Hf4CuZn in P4/mmm, #123
functional: OFR2
unit cell volume: 111.5 Å³
number of formula units Z: 1

Sr6Y2Fe4O15 in C2, #5
functional: PBE+U
unit cell volume: 841.3 Å³
number of formula units Z: 2

HgZn2S2Te in Imm2, #44
functional: r²SCAN
unit cell volume: 290.0 Å³
number of formula units Z: 2
volume per atom: 24.17 Å³

InPS4 in I-4, #82
functional: PET-OMat-S+D3(BJ) (machine-learned potential)
unit cell volume: 283.0 Å³
number of formula units Z: 2

Cs3Pb2PaO6 in P-3m1, #164
functional: r²SCAN
unit cell volume: 277.4 Å³
number of formula units Z: 1

SnSi2GeO8 in Pm, #6
functional: rigid-ion Morse (force field)
unit cell volume: 113.5 Å³
number of formula units Z: 1
volume per atom: 9.458 Å³

C6H18I4N2Pb in P2_1/c, #14
functional: r2SCAN+rVV10
unit cell volume (Z = 2): 837.6 Å³

zirconium carbosulfide MAX phase in P6_3/mmc, #194
functional: PBEsol
unit cell volume: 119.8 Å³
number of formula units Z: 2